Computed values

PBEsol predicts that SrPdF6 [Fm-3m] (+2% biaxial strain in the (001) plane) has a total (electronic + ionic) dielectric constant of 5.1.